Computed values

[PBEsol] ScAgZn2 [Fm-3m, no. 225]: formation energy per atom = -0.31 eV atom⁻¹
[r2SCAN] Mn3MoN4 [P63/mmc]: formation energy per atom = -0.61 eV atom⁻¹
[r2SCAN] Hf3Ni [Cmcm, no. 63]: formation energy per atom = -0.23 eV atom⁻¹
[r2SCAN+U] Rb3BaPu2O9 [Cm, no. 8]: formation energy per atom = -2.46 eV atom⁻¹